Calculated properties

We ran PBE on Li₂Mo₅Ga (P4/mmm) and found that its total magnetic moment per formula unit is 0.00 μB.
We ran r2SCANh on Ba3ZnTa2O9 (Immm) and found that its magnetic moment is 0.00 μB/formula unit.
We ran r2SCAN on MnFeCo (I4mm) and found that its magnetic moment is 7.93 μB/formula unit.
We ran HSE06 on Ba₂LaNbO₆ (I4/m) and found that its magnetic moment per formula unit is 0.00 μB.
When NaAuO₂ (Cmcm) is calculated with r2SCAN, the net moment is 0.00 μB/formula unit.
When Au₅BO₄ (P2/c) is calculated with r2SCAN+rVV10, the total magnetic moment per formula unit is 0.00 μB.
When Fe₇Co₄Pt₃ (P4/mmm) is calculated with r2SCAN (remark: another spin order may be lower), the net magnetic moment is 30.00 μB/formula unit.
We ran PBE on MnVCS (P3m1) (remark: another spin order may be lower) and found that its net moment m per formula unit is 1.82 μB.
We ran r2SCAN+rVV10 on NaPaKr₂Cl₆ (Fm3̄m) and found that its magnetic moment per formula unit is 0.00 μB.
When IrCoPtAl (P4mm) is calculated with HISS (remark: another spin order may be lower), the total spin moment is 2.56 μB per formula unit.
We ran OFR2 on L21 Ru₂MnGa (remark: in its own antiferromagnetic order) and found that its magnetic moment is 0.00 μB per formula unit.
We ran r2SCAN on PbTeO3 (P41) and found that its magnetic moment is 0.00 μB per formula unit.
When FeSn₂ (I4/mcm) is calculated with r2SCAN (remark: not the ground state), the total spin moment is 2.12 μB/formula unit.
We ran HSE06+D3 on PbBr₂ (Pca2₁) and found that its total magnetic moment per formula unit is 0.00 μB.
We ran LDA on CoFe (Cmme) (remark: another spin order may be lower) and found that its net moment per formula unit is 4.18 μB.
We ran r2SCAN on Ta₅Mn₄Ru (P4/mmm) and found that its net magnetic moment is 0.00 μB/formula unit.